DFT results

MgTaO<sub>2</sub>N [P-1, #2]; HSE06; unit cell volume: 112.7 Å³; number of formula units Z: 2